First-principles data

compound	space group	case	method	remark	calculated E$_{g}$ [eV]
BiCuNpO6	Cc	-	r²SCAN+U	-	0.55
LaSmNI2Br	C2/m	-	DFT-HSE06	4f levels left out	2.44
Cs$_{2}$CuCl$_{4}$	Pnma	-	r²SCAN+U+rVV10	-	1.21
In18Mo2O30(SO6)	P-3	-	DFT-HSE06	-	3.00
C$_{16}$H$_{28}$CuN$_{4}$O$_{14}$	P-1	-	DFT-HSE06	-	4.38
NaVF3	Pnma	-	DFT-HSE06	-	3.60
HfZr$_{5}$Rh$_{4}$Cu$_{2}$	I4mm	+3% (110) biaxial strain	DFT-HSE06	-	0.00
Sr$_{2}$Pt$_{2}$GaAl	Ibam	-	DFT-PBEsol	-	0.00
LaRuPd$_{2}$Al$_{4}$	R-3m	-	DFT-r2SCAN	-	0.00
ferropseudobrookite (FeTi$_{2}$O$_{5}$)	-	-	DFT-HSE06	-	1.82
K2EuSi4O10	P-1	-	DFT-r2SCAN	-	0.19
benitoite-type BaTiSi$_{3}$O$_{9}$	-	spin-paired calculation	r²SCAN+U	-	3.80